Compound, Space group, System, Functional, Minimum T with no imaginary phonon modes (SCPH + r²SCAN-corrected MLIP) [K], "Lattice anharmonicity σ at room temperature (SCPH with an r²SCAN-corrected force field, zero-point effects omitted)"
BaSrPtZn, R3m, temperature: 300, "self-consistent phonons (a learned potential corrected by r2SCAN+rVV10, on DFT's structure as the potential relaxed it when warm)", 0.0, 0.25